DFT results

[r2SCAN with spin–orbit coupling] LaNaRbBr₅ (C2/c, no. 15): r2SCAN gap with the coupling = 4.15 eV
[r2SCAN+rVV10 shifted to the HSE06 gap] PuMgNa₂Cl₈ (P2/m, no. 10): calculated onset above band gap = 0.18 eV, onset of direct absorption at 10 per μm = 5.04 eV, direct absorption at 589 nm = 0.36 per μm, efficiency of an ideal solar cell 0.5 μm thick by direct absorption = 17.0 %
[r²SCAN] Fe₂KS₃ (Cmcm, no. 63): elastic constant (C44) = 5.7 GPa, elastic constant (C55) = 11.7 GPa, elastic constant (C66) = 10.3 GPa
[HISS] Tl2MnSiS4 (I-42m), on the lattice of Tl2MnSiSe4 (remark: doubtful): hole mass (harmonic mean over directions) = 1.023 m_e